DFT results

ruthenium aluminide (100) contact to AlGa3N4(010) [wurtzite (11-20)]
functional: r2SCAN+rVV10 with HSE06 band edges
remark: this method failed a lab check: a barrier's change between two metals on one substrate
barrier height ΦBn: 1.55 eV
barrier height ΦBp: 2.18 eV

aluminum(111) contact to magnesium fluoride (100)
functional: r2SCAN+rVV10 with HSE06 band edges
remark: this method failed a lab check: a barrier's change between two metals on one substrate
barrier height ΦBn: 2.13 eV
barrier height ΦBp: 7.50 eV

cadmium sulfide (0001) covered by strontium
functional: r2SCAN with HSE06 band edges
remark: this method failed a lab check: a barrier's change between two contacts on one III–V crystal; this method failed a lab check: a barrier's change between two nitrides or other such compounds on Si or Ge
barrier height ΦBn: 1.75 eV
barrier height ΦBp: 0.41 eV

aluminum(110) contact to BaB2Se6(001)
functional: r2SCAN+rVV10 with HSE06 band edges
remark: this method failed a lab check: a barrier's change between two metals on one substrate
barrier height ΦBn: 1.09 eV
barrier height ΦBp: 1.50 eV

Nb5Se4(110) contact to rhombohedral molybdenum disulfide (0001)
functional: r2SCAN+rVV10 with HSE06 band edges
remark: this method failed a lab check: a barrier's change between two metals on one substrate
barrier height ΦBn: 0.33 eV
barrier height ΦBp: 1.08 eV

gallium nitride covered by a-Sc0.8Ta0.2O1.7
functional: r2SCAN with hybrid band edges
remark: a learned potential made the glass; this method failed a lab check: barrier for electrons
conduction-band offset ΔEc (insulator minus the semiconductor): 1.664 eV

Pm-3m HfRu(100) on P4/nmm WO3(001)
functional: r2SCAN+rVV10 with HSE06 band edges
remark: this method failed a lab check: a barrier's change between two metals on one substrate
barrier height ΦBn: -0.84 eV
barrier height ΦBp: 2.50 eV

3C-SiC(001) covered by Hf2Ni
functional: r2SCAN with HSE06 band edges
remark: this method failed its lab check
barrier height ΦBn: 0.50 eV
barrier height ΦBp: 1.72 eV

yttrium diboride (10-11) contact to potassium tetrachloropalladate(II) (001)
functional: r2SCAN+rVV10 with HSE06 band edges
remark: this method failed a lab check: a barrier's change between two metals on one substrate
barrier height ΦBn: 0.25 eV
barrier height ΦBp: 2.80 eV

β-Ga2O3(001) covered by ScNiGa2
functional: r2SCAN with HSE06 band edges
remark: this method failed its lab check
barrier height ΦBn: -0.08 eV
barrier height ΦBp: 4.27 eV

amorphous Dy0.7Mg0.3O1.35 on GaN
functional: r2SCAN with hybrid band edges
remark: a learned potential made the glass; this method failed a lab check: barrier for electrons; 4f levels left out
conduction-band offset ΔEc (insulator minus the semiconductor): 1.372 eV

C2/m Hf2Te(001) on P-3m1 HfS2(0001)
functional: r2SCAN+rVV10 with HSE06 band edges
remark: this method failed a lab check: a barrier's change between two metals on one substrate
barrier height ΦBn: 0.23 eV
barrier height ΦBp: 1.62 eV